First-principles data

With r²SCAN, we obtain for monoclinic Zn2In2Sn (P2/m, No. 10) a real permittivity ε′ at 633 nm of -40 and an ε″(633 nm) of 21.
Calculations on triclinic C13H16N4O4S (P-1, No. 2) with HSE06 yield a calculated smallest direct gap of 2.74 eV and a bandgap calculated with spin–orbit coupling (SOC) of 2.74 eV.
Calculations on orthorhombic Ca7GeN6 (Pbcn, No. 60) with r²SCAN yield an effective hole mass parallel to a of 1.8 mₑ, a hole eff. mass (c direction) of 7.1 mₑ and a hole effective mass along the b axis of 11 mₑ.
With r²SCAN, we obtain for orthorhombic Rb2Ta3S6 (Cmc2_1, No. 36) an average volume per atom of 22.4 Å³/atom.
With PBEsol, we obtain for hexagonal iridium monoboride (P-6m2, No. 187) a magnetization M of 0.00 Bohr magnetons per atom.
With r²SCAN, we obtain for orthorhombic Ni8SiP2 (Immm, No. 71) (remark: metallic, and in good metals electrons carry most of the heat) a B/G of 2.76, a P-wave velocity VP of 6.35 km s⁻¹, a transverse elastic wave velocity vt of 3.14 km s⁻¹, a Debye sound velocity vD of 3.52 km s⁻¹, a Debye temperature (ΘD) of 476 K and a minimum phonon thermal conductivity of 1.4 W/(m·K).
With r2SCAN+rVV10, we obtain for the Zr(0001)/Gd2BiO2(001) interface a work of separation of 3.07 J/m2, a minimum atom–atom distance between film and substrate of 2.87 angstrom and a CPD of -0.316 eV.
With PBEsol, we obtain for the orthorhombic NiPS (1 0 0) surface (Pca2_1, No. 29) (10.9 Å film) a surface energy γ of 0.59 J/m2.
Calculations on orthorhombic Ca3Zn9In2 (Immm, No. 71) with r²SCAN yield an abs. cross section per particle volume (small sphere in water, 400–700 nm) of 14 μm²/μm³ and an abs. cross section per particle volume (small sphere in water, 700–1350 nm) of 3.6 μm²/μm³.
Calculations on hexagonal Ba3Sr3Sb2As4 (P-62m, No. 189) with r2SCAN+rVV10 yield a formation energy relative to the convex hull of 14 meV/atom, a cohesive energy of 3.79 eV/atom, a volumetric mass density of 4.77 g/cc and a ΔEf with SOC of -1.263 eV/atom.
With r2SCAN+SOC, we obtain for n-type carriers in trigonal W2MoSe4S2 (P3m1, No. 156) (remark: The undoped crystal's own electrons and holes change the coefficient by 10 μV/K or more up to 10¹⁸ per cm³ at 600 K and up to 10¹⁹ at 900 K, and the second set's often at heavier doping and lower temperature too. Those values hang on the gap, and on giving electrons and holes the same relaxation time. r2SCAN usually makes a gap too narrow. HSE06 gives these bands a gap of 0.84 eV) a 300 K Seebeck coefficient when doped to 1e+18 carriers per cubic centimeter of -464 μV/K, a 300 K Seebeck coefficient when doped to 1e+19 carriers per cubic centimeter of -266 μV/K, a 300 K Seebeck coefficient when doped to 1e+20 carriers per cubic centimeter of -82 μV/K and a 300 K Seebeck coefficient when doped to 1e+21 carriers per cubic centimeter of -38 μV/K.
With r2SCAN+U, we obtain for Ca2NiPoO6 (P21/c) a Ni 3d PDOS per atom integrated over occupied states of 8.2, a mean energy of the filled nickel 3d states measured from the valence band edge of -2.63 eV, a Po 6p PDOS per atom integrated over occupied states of 1.3, a mean energy of the filled polonium 6p states measured from the valence band edge of -5.02 eV, an O 2p PDOS per atom integrated over occupied states of 5.1 and a mean energy of the filled oxygen 2p states measured from the valence band edge of -2.22 eV.
With r2SCAN+rVV10, we obtain for monoclinic Cd2Sn2SbP3 (C2, No. 5) a conduction-band effective mass 10° off the bc-plane normal of 0.055 mₑ, an electron effective mass along the b axis of 0.061 mₑ and an effective electron mass at 10° to the c direction of 0.069 mₑ.
Calculations on n-type carriers in tetragonal BaMo4O8(PO4)2 (I-42m, No. 121) with HSE06+SOC (remark: The electrons are so heavy that they may hop rather than move in bands, which the calculation assumes) yield a highest power factor normalised by the relaxation time at 300 K of 6.3 ×10¹⁰ W/(m K² s), a highest power factor normalised by the relaxation time at 600 K of 4.5 ×10¹⁰ W/(m K² s) and a highest power factor normalised by the relaxation time at 900 K of 4.2 ×10¹⁰ W/(m K² s).
With r2SCAN+rVV10, we obtain for monoclinic SrBiAuSe3 (P2_1/m, No. 11) an ε2 at 0.5 eV excluding the intraband (Drude) term of 27, an ε2 at 0.75 eV excluding the intraband (Drude) term of 4.8, an ε2 at 1 eV excluding the intraband (Drude) term of 2.3, an ε2 at 1.25 eV excluding the intraband (Drude) term of 2.2, an ε2 at 1.5 eV excluding the intraband (Drude) term of 3.2 and an ε2 at 2 eV excluding the intraband (Drude) term of 4.4.
With r2SCAN+rVV10, we obtain for monoclinic C12H16Fe2N4O2S2 (Cc, No. 9) a N 2p PDOS per atom integrated over occupied states of 3.2, a mean energy of the filled nitrogen 2p states measured from the valence band edge of -5.12 eV, a H 1s PDOS per atom integrated over occupied states of 0.6, a mean energy of the filled hydrogen 1s states measured from the valence band edge of -6.42 eV, a Fe 3d PDOS per atom integrated over occupied states of 6.9 and a mean energy of the filled iron 3d states measured from the valence band edge of -1.56 eV.
Calculations on trigonal CaZn2Sb2 (P-3m1, No. 164) with r2SCAN+rVV10 yield a compression modulus of 52 GPa.
With HSE06, we obtain for the Zr 3d5/2 core level of BaZr(BO3)2 (R-3) a core-level binding energy referenced to the VBM of 178.51 eV.
Calculations on monoclinic Ba3In4Bi2 (C2/m, No. 12) with r2SCAN+rVV10 yield a Ba 5d projected DOS at the Fermi level (states/eV per Ba atom) of 0.16, an In 5s projected DOS at the Fermi level (states/eV per In atom) of 0.031, an In 5p projected DOS at the Fermi level (states/eV per In atom) of 0.20, a Bi 6s projected DOS at the Fermi level (states/eV per Bi atom) of 0.028 and a Bi 6p projected DOS at the Fermi level (states/eV per Bi atom) of 0.12.
With r2SCAN+rVV10, we obtain for rhombohedral Bi2Sb2Te3 (R-3m, No. 166) a magnetization M of 0.00 Bohr magnetons per atom.
With r²SCAN, we obtain for the (001) surface of La3Mg2Au3Sn (Amm2) (ending in 2 Mg over Au) a workfunction of 3.41 eV.
With r2SCAN+rVV10, we obtain for C14H11NO2S (P-1) a C 2p PDOS per atom integrated over occupied states of 2.9, a mean energy of the filled carbon 2p states measured from the valence band edge of -4.43 eV, a H 1s PDOS per atom integrated over occupied states of 0.7, a mean energy of the filled hydrogen 1s states measured from the valence band edge of -5.50 eV, an O 2p PDOS per atom integrated over occupied states of 4.8 and a mean energy of the filled oxygen 2p states measured from the valence band edge of -3.55 eV.
With r²SCAN, we obtain for trigonal AgSnGaF6 (P312, No. 149) (at 5 GPa) a lowest ω_opt(Γ) (< 0 if imaginary) of -94.95 cm-1, an average high-frequency dielectric constant of 3.062, a directionally averaged long-wavelength refractive index of 1.750 and a refractive index difference ne − no of -0.018.
Calculations on orthorhombic UVO5 (Pbcm, No. 57) (at 300 K) with r2SCAN+U yield a phononic part of the thermal conductivity of 6.4 W/(m·K), an isotopically pure κph of 6.4 W/(m·K), a lattice thermal conductivity including grain-boundary scattering (100 nm grains) of 4.9 W/(m·K), a lattice component of thermal diffusivity of 2.6 mm²/s, a constant-volume heat capacity of 2.43 MJ/(m³ K) and a heat-capacity-weighted anharmonic phonon linewidth as a percentage of frequency of 2.6.